Simulation summary

formula, space group, case, measured, theory, result
monoclinic Y₆PtP₂Se₃, "C2/m, #12", -, -, DFT (r2SCAN), partial DOS of Y 4d states at EF per eV and Y atom 0.71; partial DOS of Pt 5d states at EF per eV and Pt atom 0.10; partial DOS of P 3p states at EF per eV and P atom 0.072; partial DOS of Se 4p states at EF per eV and Se atom 0.084
rhombohedral InSiS₃, "R3̄, #148", -, -, hybrid DFT (HSE06), computed minimum vertical gap between the valence and conduction bands 2.85 eV; computed Eg (with SOC) 2.20 eV
CrHPO3·2H2O, P212121, -, -, r2SCAN+U and HSE06, frequency of the strongest IR mode 3109 1/cm; intensity of the strongest infrared line 1639 km/mol; infrared intensity sum 10923 km/mol; highest LO frequency of the IR-active modes 3643 1/cm
tetragonal NbMo₄Ir₅, "P4/mmm, #123", -, -, DFT (r2SCAN), interband part of Im ε(ω) at a photon energy of 0.5 eV 31; interband part of Im ε(ω) at a photon energy of 0.75 eV 27; interband part of Im ε(ω) at a photon energy of 1 eV 33; interband part of Im ε(ω) at a photon energy of 1.25 eV 36; interband part of Im ε(ω) at a photon energy of 1.5 eV 35; interband part of Im ε(ω) at a photon energy of 2 eV 34
trigonal Ba₃ScTa₂O₉, "P3̄m1, #164", "nitrogen-for-oxygen substitution (N_O) (next to 2 Ta), substitution level 1/18", -, DFT (r2SCAN), a 5.816 Å; c lattice constant 7.127 Å; avg. dopant–NN distance (2 neighbors) 1.990 Å; ΔV_atom/V_atom 0.186 %
monoclinic SrAu₃Sn₂, "C2/m, #12", -, -, DFT (r2SCAN), N(EF) 0.30 per eV per atom
BaIn2Sn2, I4/mmm, -, -, DFT (r2SCAN), spectral reflectance R(λ) at 450 nm 61 %; spectral reflectance R(λ) at 550 nm 64 %; spectral reflectance R(λ) at 633 nm 60 %; spectral reflectance R(λ) at 650 nm 59 %
monoclinic MgPd₈Au₂, "C2/m, #12", -, -, DFT (r2SCAN), formation energy from the elements -0.2 eV per atom
monoclinic Gd₁₁Y₅O₂₄, "C2, #5", -, -, DFT (r2SCAN), stiffness coefficient c46 -0.1 GPa
calcium ferrite-type MgAl2O4, Pnma, -, "MgAl2O4 (Fd-3m): cohesive energy = 6.101 eV per atom, density = 3.58 g/cm³ (293 K)", DFT (r2SCAN), energy above hull (E_hull) 90 meV/atom; cohesion energy 6.06 eV per atom; D_calc 3.95 g/cm^3
β-aluminium titanate, "Cmcm, #63", +2% [001] uniaxial strain, -, DFT (r2SCAN), longest O bond length in the first coordination shell 2.176 Å; average lateral strain -0.477 %
tetragonal aluminium nitride (AlN), "P4₂/mnm, #136", "vacant aluminum site (Va_Al), at the defect's most favorable μ limit", -, r2SCAN with HSE06 band edges, formation energy ΔEf with the Fermi level at the center of the bandgap 6.69 eV